Calculated properties

Compound; Symmetry; Theory; Energy above the convex hull [meV atom⁻¹]; Volumetric mass density [g cm⁻³]
CsNpF4; Pnma; r2SCAN+U; 0.0; 6.93